Computed values

Sc3Ir2Ag3 (P-62m) | HSE | density of states within about 0.2 eV of the Fermi level: 0.375 states/eV per atom | shear modulus (Hill average): 46.19 GPa | Young's modulus (Hill average): 121.4 GPa | elastic constant C11: 171.2 GPa | elastic constant C12: 90.87 GPa | elastic constant C13: 68.13 GPa
Mg2AuTaO6 (P21/m), (120) surface | r²SCAN (remark: perhaps lowered by a distortion) | surface energy: 1.11 J/m²
AlZnAuSc, film with its surfaces parallel to the (110) planes, thickness ≈ 9 Å | r²SCAN | density of states within about 0.2 eV of the Fermi level: 0.411 states/eV per atom
InPt2Y2 (P4/mbm) | r²SCAN | nearest neighbours (Pt–Pt): 2.85 Å | nearest neighbours (Y–Pt): 2.85 Å | nearest neighbours (Pt–In): 3.02 Å
VBaN2 (Cmce) | r2SCAN + SOC (remark: The undoped crystal's own electrons and holes change the coefficient by 10 μV/K or more up to 10¹⁸ per cm³ at 300 K, up to 10²⁰ at 600 K and up to 10²¹ at 900 K, and the second set's often at heavier doping and lower temperature too. Those values, of which some even have their sign reversed, hang on the gap, and on giving electrons and holes the same relaxation time. r2SCAN usually makes a gap too narrow) | undoped Seebeck coefficient (a, 300 K): -170 μV/K | undoped Seebeck coefficient (a, 600 K): -251 μV/K | undoped Seebeck coefficient (a, 900 K): -264 μV/K | undoped Seebeck coefficient (b, 300 K): 410 μV/K | undoped Seebeck coefficient (b, 600 K): 228 μV/K | undoped Seebeck coefficient (b, 900 K): 128 μV/K
Cr2O(PO4) (Pnma), temperature: 300, grain: 50 | r2SCAN+U | share of the heat-carrying phonons' scattering that is by four-phonon collisions at 300 K by the Boltzmann equation in r2SCAN+U: 9.0 % | free path beyond which half of the heat is carried at 300 K by the Boltzmann equation in r2SCAN+U: 45.2 nm | share of the lattice thermal conductivity in r2SCAN+U at 300 K that is left in grains of 50 nm: 54.2 %
Co16Zr6Ge7 (Fm-3m) | r²SCAN | field gradient Vzz (Zr): 2.91 ×10²¹ V/m² | field gradient's asymmetry (Zr): 0.00 | quadrupole coupling size (Zr): 12.4 MHz | highest NQR line (Zr): 3.71 MHz
chalcopyrite SnMgP2, carriers: holes | PBEsol, with the gap widened to HSE06's | electronic permittivity with the gap widened to HSE06's: 7.9 | static permittivity with the gap widened to HSE06's: 10.4
perovskite VNaF3 | r2SCAN+U | quadrupole coupling size (V): 0.488 MHz | highest NQR line (V): 0.104 MHz
Bi2S2Te (C2/m) | vdW-DF2 | volume: 32.5 Å³ per atom
GaSb (I4/mmm) | r²SCAN | shear modulus: 23 GPa | Young's modulus: 60 GPa; vs experimental value: GaSb (cubic, F-43m): Young's modulus = 76 GPa (298 K); GaSb (zincblende, F-43m): shear modulus = 35.4 GPa (isotropic polycrystal average)
Zn2CdMgTe4 (R3m) | GGA-PBEsol | calculated band gap: 1.06 eV
Co2Zr3B2N3 (I4/mmm) | r²SCAN | unscreened plasma energy of free electrons: 3.79 eV | least unscreened plasma energy over polarisations: 2.51 eV | lowest plasmon: 15.74 eV | sunlight absorbed by an opaque piece: 55 % | daylight through a 10 nm film: 34 % | width of hyperbolic range: 0.00 eV
BiMg3Sb (P21/m), temperature: 300 K | r2SCAN+rVV10 | cubic forces at classical thermal displacements percent of harmonic: 22 | four phonon percent of heat carrying phonons scattering: 10 | tunnelling percent of conductivity: 5
SnRbH2 (C2) | r²SCAN (remark: without LO-TO splitting) | highest zone-center phonon: 1576 cm⁻¹
apatite-type Ba5P3O12Br | r2SCAN shifted to the HSE06 gap | onset of direct absorption at 1 per μm: 6.99 eV | calculated onset above band gap: 0.27 eV | onset of direct absorption at 10 per μm: 7.33 eV | direct absorption at 589 nm: 0.00 per μm | efficiency of an ideal solar cell 0.5 μm thick by direct absorption: 0.0 %
Ga4MgO7 (C2/c) | r²SCAN | electron Frohlich coupling: 2.25 | electron polaron binding: 117 meV | electron polaron mass: 0.51 m_e | hole Frohlich coupling: 5.72 | mean longitudinal polar phonon: 51 meV
MoTiSi2 (C2/m), using the TiNbSi2 cell parameters | HSE | calculated band gap: 0.00 eV
AuAgTi2 (P4mm) | r²SCAN | absorption of a small sphere in water (400 to 700 nm): 14 μm²/μm³ | absorption of a small sphere in water (700 to 1350 nm): 3.7 μm²/μm³
CaPb2NP (P4/mmm) | r²SCAN | formation energy: -0.02 eV per atom
Cu4PdAs (F-43m) | r²SCAN | volume: 13.2 Å³ per atom
Na2S·5H2O (Cmcm) | r2SCAN+rVV10 | hole mass (along a): 3.1 m_e | hole mass (along c): 5.3 m_e | hole mass (along b): 26 m_e
chalcopyrite AlCuS2 | r²SCAN | thermal expansion at 300 K (a): 10.1 ppm/K | thermal expansion at 300 K (b): 10.1 ppm/K | thermal expansion at 300 K (c): 4.6 ppm/K
Pd3V4Ti2 (Fmm2), shear strain of +1.5% between the [010] and [001] directions | HSE | density of states within about 0.2 eV of the Fermi level: 0.693 states/eV per atom | energy relative to the unstrained cell: 0.879 meV/atom | shear stress: 1.274 GPa
K4FrBr5 (Immm) | PBEsol0 | calculated band gap: 5.77 eV
KTP-type KSnO5As | HSE | calculated band gap: 4.27 eV
Zn4CaO5 (I4/mmm) | LDA | calculated band gap: 0.78 eV
Pt2Sr2Sb (C2/c) | r2SCAN+rVV10 | elastic constant (C44): 33.8 GPa | elastic constant (C55): 39.6 GPa | elastic constant (C66): 35.5 GPa | elastic constant (C15): -7.1 GPa | elastic constant (C25): 3.9 GPa | elastic constant (C35): -8.2 GPa
Ag2ZnSiSSe3 (Cc) | GGA-PBEsol | hole mass (harmonic mean over directions): 0.333 m_e | energy relative to the Cm order with 67% unlike pairs: -8.161 meV/atom
CuRbF3 (P4/mbm) | HSE | calculated least direct gap: 4.64 eV
SnTaSSe3 (P3m1), shear strain of +3% between the [11-20] and [1-100] directions | r2SCAN+D3(BJ) | density of states within about 0.2 eV of the Fermi level: 0.361 states/eV per atom | energy relative to the unstrained cell: 3.309 meV/atom | shear stress: 1.496 GPa
AlLuZnSe4 (I-4), pressure: 2 GPa | LDA | calculated band gap: 1.72 eV